Calculated properties

Formula; Symmetry; Functional; Result
CuC3N3H4Br; #2; r2SCAN+rVV10; "electron effective mass at 11° from [101] 1.6 mₑ; electron effective mass at 18° from [1−1−1] 5.5 mₑ; electron effective mass at 16° from [11−1] 12 mₑ"
C7H5Cl2O2Re; P21/m; r2SCAN+rVV10; "m_e* along b 1.8 mₑ; electron effective mass m_e* at 7° from c 1.9 mₑ; m_e* (7° from a*) 2.4 mₑ"